DFT results

At the r2SCAN+U level, LiMn2F6 in C2, No. 5 shows a net magnetic moment of 9.0 μB per formula unit.
According to HSE06+D3, MoSbAsTe2 in P3m1, No. 156 has a total spin moment of 0.00 μB per formula unit.
According to r2SCAN, BeB2 in Cmcm, No. 63 has a magnetic moment of 0.00 μB per formula unit.
According to r2SCAN, Na4MoO5 in P-1, No. 2 has a total magnetic moment of 0.00 μB per formula unit.
At the MS-PBEl level, Ba3FeSn2O9 in P-3m1, No. 164 shows a magnetic moment of 4.00 μB/formula unit.
According to PBEsol, LiNi2IO6 in R3, No. 146 has a net magnetic moment of 0.00 μB/formula unit.
According to r2SCAN, EuUO4 in Cmmm (remark: the magnetic order is undecided) has a magnetic moment of 7.00 μB/formula unit.
According to r2SCAN, LaPt2B2C in I4/mmm, No. 139 has a net magnetic moment of 0.00 μB per formula unit.
At the r2SCAN level, Zr2Rh in P6222, No. 180 shows a M_tot per f.u. of 0.00 μ_B.
According to PBE+U, Sr2ScMn3O7 in Pmmm, No. 47 (remark: another spin order may be lower) has a net moment per formula unit of 13.0 μB.
According to HSE06, ilmenite-type CuVO3 in R-3, No. 148 has a net moment per formula unit of 0.00 μB.
According to AM05+SOC, NpH3 in P-3m1, No. 164 has a total spin moment of 0.00 μB/formula unit.
According to r2SCAN, double perovskite LiLa2NbO6 has a total magnetic moment of 0.00 μB/formula unit.
At the r2SCAN level, Co3Al3Si in R-3m shows a net moment of 1.35 μB/formula unit.
According to r2SCAN+rVV10, Rb3U3SnSe8 in R-3m has a total spin moment of 7.00 μB/formula unit.
At the PBE level, Li2Co9In3C4 in P6/mmm, No. 191 (remark: another spin order may be lower) shows a net magnetic moment of 1.06 μB/formula unit.
According to r2SCAN+rVV10, CuNi2GeTe8 in P-3m1, No. 164 has a magnetic moment per formula unit of 0.00 μB.
According to MS2, orthorhombic CrB (remark: in its own antiferromagnetic order) has a net moment per formula unit of 0.00 μB.
According to r2SCAN+U, Fe2GeO5 in Pbam, No. 55 has a magnetic moment per formula unit of 0.00 μB.
According to rev-vdW-DF2, Ni2AsTe2 in P63/mmc has a total magnetic moment of 0.00 μB per formula unit.
At the r2SCAN level, Pd6FeCoAg4 in I4/mmm, No. 139 (remark: not the ground state) shows a magnetic moment of 6.52 μB/formula unit.
According to r2SCAN, Th7Mo2O16 in I4/mmm, No. 139 has a total magnetic moment of 0.00 μB per formula unit.
At the HSE06+D3 level, SO3I3Cl in P21, No. 4 shows a total spin moment per formula unit of 0.00 μB.
At the r2SCAN level, TbInGe2O7 in C2, No. 5 (remark: 4f moments left out) shows a total magnetic moment per formula unit of 0.00 μB.